Calculated properties

Compound; Symmetry; Method; Remark; Magnetic moment per formula unit [μB]
Fe₃Co₂Pt₄Ni₃; P2/m, no. 10; DFT (r2SCAN); another spin order may be lower; 17.02
A15 Mo₃Re; -; DFT (r2SCAN); -; 0.00
Fe₂PtB₂; P4/mbm, no. 127; DFT-PBEsol; another spin order may be lower; 3.82
Na4Si3B3O12I; P-43n; r2SCAN+rVV10; -; 0.00
Ca₄FeNi₂C₅; C2/m, no. 12; DFT (LDA); not the ground state; 1.69
Ag₂Mg₂CdTe₄; C2/m, no. 12; r2SCAN+rVV10; -; 0.00
Na3Fe3MnO8; R-3m; DFT (r2SCAN); another spin order may be lower; 12.0
Fe₂CoNi₄; I4/mmm, no. 139; BEEF-vdW; another spin order may be lower; 9.30
SrTaO2N; P-1; hybrid DFT (HSE06); -; 0.00
Cd2Zn; Fm-3m; DFT (r2SCAN); -; 0.00
Li5Zr2N4; P-3m1; DFT (r2SCAN); -; 0.00
Ti₂NbO; P2₁, no. 4; r2SCAN+rVV10; -; 0.00